DFT results

Na2BeS2 (C2/c), N_S, 1/12 substitution by EV93 -> total spin moment per cell 1 μ_B, largest single-site spin moment (m_max) 0.501 μ_B
Sr2TiO(PO4)2 (Cc), Cl_O, 4a (0.0, 0.21, 0.0) by r²SCAN with HSE06 band edges (remark: further charges may be stable) -> (+1/0) thermodynamic transition level above the valence band edge 3.49 eV, (+1/0) thermodynamic transition level below the conduction band edge 1.05 eV
Sr8InBi5 (I-4) by r²SCAN+rVV10 -> Vzz(In) 2.75 ×10²¹ V/m², EFG asymmetry parameter η at the In site 0.00, absolute value of the nuclear quadrupole coupling constant of indium 51.3 MHz, highest In NQR frequency 8.55 MHz
(001) CuGa3As2Se2 surface (P-4m2), outermost layer half a plane of Cu, subsurface Se, from the bulk band edges by HSE -> surface electron affinity (EA) 4.3 eV